1. La3CrWO6S3 (space group P63/m), neutral La vacancy, La-rich: r²SCAN formation energy before relaxation 12.62 eV, ΔM_net 1 μB
2. ReCl3 (rhenium trichloride) (space group No. 166): r²SCAN+rVV10 total magnetic moment per atom 0.00 μB per atom
3. BaMnPF (space group No. 129), calculated at 300 K: r²SCAN lattice thermal conductivity along the a axis 8.6 W/m-K, κ_lat (b axis) 8.6 W/m-K, lattice thermal conductivity along the c axis 4.6 W/m-K
4. PbLa2Br8 (space group No. 12): r²SCAN shifted to the HSE06 gap+SOC principal index of refraction at λ = 589 nm with vibration direction 42° from c 2.06, RI at 589 nm (along b) 2.23, n(589 nm) at 42° from the a axis 2.24
5. ordered BaAg2Sb1.5As0.5 (space group No. 115): r²SCAN+rVV10 imaginary part of the dielectric constant due to interband transitions at 3 eV 14, imaginary part of the dielectric constant due to interband transitions at 5 eV 6.8
6. In3Ga2As2Sb3 (space group R3m), (11-20) surface, 4.4 Å film: HISS calculated minimum direct band gap 2.251 eV
7. MnSb4O6Cl2 (space group No. 19): r²SCAN+U hull distance 0.0 meV per atom, volumetric mass density 4.87 g/cm³, E_form (SOC) -1.537 eV per atom
8. Y2VO4(PO4) (space group I-4m2), (110) surface, ending in 2 O over YP, from the bulk band edges: r²SCAN surface IP 7.88 eV